Computed values

We ran DFT (r2SCAN) on the zinc ruthenium oxide ZnRu2O5 (Pmn21) and found that its magnetic moment per atom is 0.00 μ_B/atom.
When the barium vanadium nickel antimonide BaVNiSb2 (I-4m2) is calculated with DFT-LDA, the magnetic moment per atom is 0.21 μ_B/atom.
When CaTi5Ag (P1) is calculated with DFT (r2SCAN) (remark: the magnetic order is undecided), the magnetic moment per atom is 0.00 μ_B/atom.
When the Ti-Co-Ir-Al compound Ti4CoIrAl4 (P-1) is calculated with v2-sregTM, the magnetic moment per atom is 0.18 μ_B/atom.
We ran DFT (r2SCAN) on the Ag-Cd compound AgCd3 (I4/mmm) and found that its magnetic moment per atom is 0.00 μ_B/atom.
We ran r2SCAN+rVV10 on Sr6Nb2O11 (P1) and found that its magnetic moment per atom is 0.00 μ_B/atom.
When Mn3Si (Pm-3n) (at 2 GPa) is calculated with HISS, the magnetic moment per atom is 3.11 μ_B/atom.
We ran DFT (r2SCAN) on the Zr-Au-Bi compound Zr6AuBi (I4/mmm) and found that its magnetic moment per atom is 0.00 μ_B/atom.
When the (11-20) facet of Mn-Fe-Co compound Mn2Fe5Co (P3m1) (4.9 Å slab) is calculated with DFT (PBEsol) (remark: doubtful: the cells may differ in a second way, such as a distortion that only some of them made, so their differences needn't come from the stated change), the magnetic moment per atom is 1.57 μ_B/atom.
We ran DFT (r2SCAN) on CrCo5Ir6 (Immm) and found that its magnetic moment per atom is 0.89 μ_B/atom.
We ran r2SCAN+U on BaFe2Nb2(PO4)6 (P21/c) and found that its magnetic moment per atom is 0.00 μ_B/atom.
We ran DFT (r2SCAN) on the La-Au-Al compound La2Au2Al (C2/m) and found that its magnetic moment per atom is 0.06 μ_B/atom.
When the manganese bromide Mn3Br8 (C2/c) is calculated with r2SCAN+U+rVV10, the magnetic moment per atom is 1.18 μ_B/atom.
When the tantalum niobium carbide Ta5NbC3 (P31m) is calculated with DFT (r2SCAN), the magnetic moment per atom is 0.00 μ_B/atom.
When ScNi (Pm-3m) is calculated with DFT (r2SCAN), the magnetic moment per atom is 0.00 μ_B/atom.
When the cesium lithium iodide CsLi2I3 (Cmcm) is calculated with r2SCAN+rVV10, the magnetic moment per atom is 0.00 μ_B/atom.